DFT results

crystal & symmetry & system & functional & remark & result & lab value \\
\hline
Fe2(HPO3)3 & P63/m & at 600 K & r2SCAN+U & - & a-axis lattice thermal conductivity of a single 100 nm grain 0.87 W/(m K); single-grain lattice thermal conductivity κl (b axis, 100 nm grain) 0.87 W/(m K) & - \\
PtAg₂Au₆ & C2/m, #12 & - & DFT-r2SCAN & - & ε2^inter(3 eV) 7.6; ε2^inter(5 eV) 5.0 & - \\
Ga2AlB2P5 & Cm & - & PET-OMat-S (machine-learned potential) & - & E_f -0.30 eV per atom & - \\
Na2TiOS2 & P21/c & holes & HSE06+SOC & - & largest ratio of power factor to scattering time at 300 K 9.3 ×10¹⁰ W/(m K² s); largest ratio of power factor to scattering time at 600 K 13 ×10¹⁰ W/(m K² s); largest ratio of power factor to scattering time at 900 K 15 ×10¹⁰ W/(m K² s) & - \\
θ-aluminum(III) oxide & C2/m, #12 & - & DFT-r2SCAN & - & Raman shift of the strongest line 252 cm^-1; percentage of the total Raman spectral area in the strongest line 27; Raman efficiency dS/dΩ of the most intense line 8.7 ×10⁻⁹ per cm per sr; Raman scattering efficiency integrated over the whole spectrum 32 ×10⁻⁹ per cm per sr; mean ε∞ 2.97 & Al2O3 (amorphous): electronic permittivity = 3.2 \\
SrCN₂ (01-12) covered by Pd (110) & - & - & r2SCAN+rVV10 & this method failed a lab check: work of separation & interface separation energy 1.43 J m⁻² & - \\
GaCrV₃Se₈ & R3m, #160 & - & r2SCAN+SOC & - & spin-only saturation magnetization μ₀M_s 0.34 T & - \\
Ba₂CrO₃F & P4/nmm, #129 & - & PET-OMat-S (machine-learned potential) & - & bulk elastic modulus 85 GPa & - \\
BaNiO₃ (10-10) covered by Ti (10-10) & - & - & r2SCAN+rVV10 & this method failed a lab check: work of separation & interface separation energy 7.50 J m⁻² & - \\
zinc nitride fluoride & Pna2₁, #33 & - & DFT-r2SCAN & - & phonon free energy Fph(50 K) 54 meV/atom; phonon free energy Fph(100 K) 50 meV/atom; phonon free energy Fph(200 K) 34 meV/atom; phonon free energy Fph(298 K) 10 meV/atom; phonon free energy Fph(600 K) -103 meV/atom; phonon free energy Fph(1000 K) -309 meV/atom & - \\
Mg₃CdZn₂Se₆ & P3m1, #156 & - & DFT-PBEsol & - & CBM effective mass 0.13 mₑ & - \\
FrClO₄ & P4₂/nmc, #137 & - & DFT-r2SCAN & - & mn* parallel to the (001) plane 0.51 mₑ; me*[001] 0.53 mₑ & - \\
orthorhombic yttrium(III) fluoride & - & Yᵢ defect, in the growth that favours it most & r2SCAN with HSE06 band edges & - & E_f(q = -3, EF = E_VBM) 34.77 eV & - \\
yttrium monotelluride & P6₃/mmc, #194 & - & r2SCAN+rVV10 & - & ε2^inter(0.5 eV) 57; ε2^inter(0.75 eV) 51; ε2^inter(1 eV) 35; ε2^inter(1.25 eV) 21; ε2^inter(1.5 eV) 14; ε2^inter(2 eV) 5.0 & - \\
Ca₂AgAu & P2₁/m, #11 & - & DFT-r2SCAN & - & unscreened free-electron (Drude) plasma energy 4.49 eV; minimum Drude plasma frequency over polarization directions 3.84 eV; lowest plasmon energy ħω_pl 3.91 eV; transparency window width above the plasmon energy 0.00 eV; quasi-static Q_LSPR (−ε1/ε2) at 633 nm 0.62; absorptance averaged over the solar spectrum in the opaque limit 34 % & - \\
Ba2SrTi3O9 & Amm2 & -4.5% biaxial strain in the (010) plane & DFT-PBEsol & - & unit-cell parameter a 3.758 angstrom; cell parameter along the b axis 17.29 angstrom; unit-cell edge length c 5.384 angstrom; D_calc 6.170 g/cm^3; ⟨dNN⟩ 2.035 angstrom; shortest bond length from Ba to its first coordination sphere 2.631 angstrom & - \\
Na4Ga3Si3O12Br & P-43n & - & DFT-r2SCAN & - & single-axis rms displacement u_rms (Na, 298 K) 0.132 angstrom; single-axis rms displacement u_rms (Ga, 298 K) 0.086 angstrom; single-axis rms displacement u_rms (Si, 298 K) 0.082 angstrom; single-axis rms displacement u_rms (O, 298 K) 0.110 angstrom; single-axis rms displacement u_rms (Br, 298 K) 0.157 angstrom & - \\
CdBeS₂ & I-42d, #122 & F(S) defect & DFT-HSE06 & further charges may be stable & transition level (+1/−1) above Ev 2.34 eV; transition level (+1/−1) below Ec 1.19 eV & - \\
PbP & P-3m1, #164 & - & BEEF-vdW & doubtful: it relaxed to a cell whose proportions differ from the given one's by over 8% & mean atomic volume 27.1 Å³/atom & - \\
La₂PdAl & R3m, #160 & - & DFT-r2SCAN & - & real relative permittivity (n² − k²) at 633 nm -5.8; imaginary dielectric function ε2(633 nm) 24 & - \\
TaNbPd6 & Pmm2 & - & DFT-r2SCAN & metallic, and in good metals electrons carry most of the heat & bulk modulus divided by modulus of rigidity 2.95; speed of sound (longitudinal) 5.07 km/s; transverse speed of sound 2.45 km/s; Debye-averaged speed of sound 2.75 km/s; Debye temp. 330 K; minimum lattice thermal conductivity 0.90 W/(m K) & - \\
AuSb3O6 & P2/m & - & r2SCAN0 & - & calculated band gap 2.01 eV & - \\
V₃Au₂ & I4/mmm, #139 & dilute Ca solute & DFT-r2SCAN & it replaces Au; with a chemical potential of -0.21 eV for the replaced atom & enthalpy of dissolution of the solute from its elemental form 0.13 eV & - \\
Na₅NpS₅ & C2/m, #12 & - & DFT-HSE06 & - & calculated min. direct gap 1.75 eV & - \\
R3m GeTe(11-20) on P3221 SiO2(10-11), fit 2 & - & - & r2SCAN+rVV10 & - & shortest interatomic distance across the interface 1.80 angstrom & - \\
Y₂Zn₂O₅ & P2₁/c, #14 & - & DFT-r2SCAN & - & E_f -2.81 eV per atom & - \\
Sr₂CmO₄ & Pbam, #55 & - & DFT-r2SCAN & - & calculated Eg (with SOC) 0.68 eV & - \\
ScSn₂SbS₆ & Pmn2₁, #31 & - & HSE06+D3 & - & E_f -0.88 eV per atom & - \\
Li₂CaUF₈ & I-4, #82 & - & r2SCAN+U & - & mean atomic volume 12.5 Å³/atom & - \\
La₃SbSe₂ & P-3m1, #164 & - & r2SCAN+rVV10 & - & L* 57; a* 0.00; yellowness (b*) -2; C* 2 & - \\
Sr₃Zn₉Ga₂ & Immm, #71 & - & DFT-r2SCAN & - & ⟨q_Bader⟩(Sr) 1.33 e; ⟨q_Bader⟩(Zn) -0.36 e; ⟨q_Bader⟩(Ga) -0.38 e & - \\
GaTa₄Te₆Se₂ & Imm2, #44 & - & r2SCAN+rVV10 & - & principal EFG component Vzz at the Ga site -1.73 ×10²¹ V/m²; Ga quadrupolar asymmetry parameter ηQ 0.51; magnitude of the Ga quadrupole coupling constant 7.16 MHz; highest zero-field quadrupole resonance frequency of the Ga nuclei 3.73 MHz; principal EFG component Vzz at the Se site -2.39 ×10²¹ V/m²; Se quadrupolar asymmetry parameter ηQ 0.14 & - \\